Calculated properties

Task: estimate the PET-MAD-S 1.6 (machine-learned potential) result for WTaSi<sub>4</sub> in F222.
Answer: cell volume 330.1 Å³ and number of atoms in the cell 24